DFT results

When MnPd5Cu4 [P4/mmm] is calculated with r2SCAN meta-GGA, the ΔE_hull is 9 meV atom⁻¹, the cohesive energy of the solid is 4.15 eV per atom, the electronic DOS g(EF) is 0.33 per eV per atom, the unrenormalised electronic heat capacity coefficient is 7.8 mJ/(mol K²) and the ρ is 10.32 g/cm3. When Ti4Pt2Ga5 [P2/m, monoclinic] is calculated with r2SCAN meta-GGA, the ΔE_hull is 68 meV atom⁻¹, the cohesive energy of the solid is 4.68 eV per atom, the electronic DOS g(EF) is 0.33 per eV per atom, the unrenormalised electronic heat capacity coefficient is 8.7 mJ/(mol K²), the ρ is 8.89 g/cm3 and the formation energy with SOC is -0.656 eV per atom. When Fe3Sb2 [R-3m] is calculated with PET-OMat, harmonic, on a structure that the potential relaxed and DFT didn't, the MLIP ratio of the top to the bottom of the first phonon gap (1 if gapless) is 1, the zero-point energy from a machine-learned potential is 25.5 meV atom⁻¹ and the vibrational entropy at 298 K from a machine-learning potential is 189.5 J/(mol K). We ran PBEsol+DMFT on the (110) Pd5Ni surface [P4/mmm, tetragonal] (slab thickness = 7.7 Å) and found that its electronic heat capacity coefficient is 46.104 mJ/(mol K²). We ran PBEsol+DMFT on a thin (010)-oriented layer of Ti2GaGe3 (thickness ≈ 11 Å, indices referred to the ordered cell, Zr substituted for the outermost Ti) and found that its electronic heat capacity coefficient is 8.778 mJ/(mol K²). We ran r2SCAN meta-GGA on LaMg3Ag4 [R-3m] and found that its ΔE_hull is 53 meV atom⁻¹, its cohesive energy of the solid is 2.77 eV per atom, its electronic DOS g(EF) is 0.62 per eV per atom, its unrenormalised electronic heat capacity coefficient is 11.68 mJ/(mol K²) and its ρ is 6.24 g/cm3. When CaCu2Sb2 [I4/mmm, tetragonal] is calculated with r2SCAN meta-GGA, the ΔE_hull is 103 meV atom⁻¹, the cohesive energy of the solid is 3.36 eV per atom, the electronic DOS g(EF) is 0.42 per eV per atom, the unrenormalised electronic heat capacity coefficient is 5.00 mJ/(mol K²), the ρ is 6.20 g/cm3 and the formation energy with SOC is -0.371 eV per atom. When BaCaCo5Ge4 [Cm, monoclinic] is calculated with PBEsol+DMFT, the electronic heat capacity coefficient is 26.74 mJ/(mol K²). When YSc5Cu6 [Immm, orthorhombic] is calculated with r2SCAN meta-GGA, the ΔE_hull is 15 meV atom⁻¹, the cohesive energy of the solid is 4.22 eV per atom, the electronic DOS g(EF) is 0.63 per eV per atom, the unrenormalised electronic heat capacity coefficient is 17.8 mJ/(mol K²) and the ρ is 5.47 g/cm3. When Y3NiIn3Sn2 [P-62m, hexagonal] is calculated with PBEsol+DMFT, the electronic heat capacity coefficient is 13.437 mJ/(mol K²). We ran PBEsol+DMFT on Sc2PdAg [P4/mmm, tetragonal] and found that its electronic heat capacity coefficient is 7.476 mJ/(mol K²). We ran r2SCAN meta-GGA on CeSm4N5 [I4/m] and found that its electronic DOS g(EF) is 0.29 per eV per atom, its unrenormalised electronic heat capacity coefficient is 6.8 mJ/(mol K²) and its ρ is 8.41 g/cm3.